Computed values

Mg3V2O8 [Cmce] by GAM -> volume of the conventional unit cell (52 atoms) 596.0 Å³